compound  space group  system  method  remark  result
CH8GaN  C2/c  -  r²SCAN+rVV10  -  CBM effective mass 0.95 m_e
Ti5Sn3O  P63/mcm  (0001) surface  DFT (r2SCAN)  -  surface energy σ 1.4 J/m²
BaAuSn₂  No. 63  -  DFT (r2SCAN)  -  Sn 5p electron count per atom (filled states) 3.1; occupied Sn 5p band centre relative to E_F -2.93 eV
CrSe₃  No. 11  -  r²SCAN+rVV10  -  B/G 2.22; speed of sound (longitudinal) 2.84 km/s; transverse wave speed c_T 1.51 km/s; average sound speed v_avg 1.68 km/s; θ_Debye 177 K; minimum lattice thermal conductivity κ_min 0.41 W/mK
Ga₂TeSe₄  No. 87  Cl dopant on a Se site  DD-RSH-CAM  -  E(+/-) - E_VBM 1.52 eV; E_CBM - E(+/-) 0.78 eV
NiAs-type aluminium arsenide  -  +2% uniaxial strain along [0001], other dimensions held  PET-OMat-S (machine-learned potential)  -  minimum optical phonon frequency ω_min at the Γ point (imaginary modes negative) 133.5 cm^-1
Cu₄ZrSe₄  No. 121  -  r²SCAN shifted to the HSE06 gap  -  theoretical absorption edge offset above E_g 0.03 eV; lowest photon energy with direct absorption coefficient α_dir ≥ 10 μm⁻¹ 3.10 eV; α_dir(589 nm) 0.00 per μm; maximum theoretical PV efficiency for a 0.5-micrometer-thick absorber (direct absorption only) 11.3 %
Zr₄SnC₃  No. 194  -  DFT (r2SCAN)  -  unscreened free-carrier plasma energy ħω_p 3.85 eV; lowest principal unscreened plasma frequency 3.42 eV; first (lowest) plasmon energy 16.95 eV; percentage of solar radiation absorbed by an opaque slab 47 %; T_lum (film thickness 10 nm) 26 %; spectral width of the hyperbolic regime 0.00 eV
Ga3BP4  R3m  -2% uniaxial strain along [0001]  GW (G₀W₀@HSE06)  -  theoretical bandgap energy 1.8 eV
InScZnO₄  No. 160  -  WC  -  theoretical minimum direct energy gap 1.828 eV
Mg₂B₂O₅ (dimagnesium diborate)  No. 14  -  DFT (r2SCAN)  without LO-TO splitting  ω_max(Γ) 1558 cm^-1
LiEuGdS₃  No. 12  -  DFT (r2SCAN)  -  density of states at the Fermi level 0.22 per eV per atom
Y₂Ir₄InSn₃  No. 115  -  DFT (r2SCAN)  -  theoretical bandgap energy 0.0 eV
Rb₂KTlF₄  No. 10  -  DFT (r2SCAN)  -  Tl 6p electron count per atom (filled states) 0.5; DOS-weighted average of E − E_VBM over occupied Tl 6p states -2.44 eV; F 2p electron count per atom (filled states) 5.8; DOS-weighted average of E − E_VBM over occupied F 2p states -1.98 eV
Sc3PdCu2In3  P-62m  -  DFT (r2SCAN)  -  Cu–In nearest-neighbor distance 2.71 Å; Pd–In nearest-neighbor distance 2.72 Å; Sc–Cu nearest-neighbor distance 2.88 Å
Zr₃SnC  No. 63  -  DFT (r2SCAN)  -  Fermi-level density of states g(E_F) in the presence of SOC 0.49 per eV per atom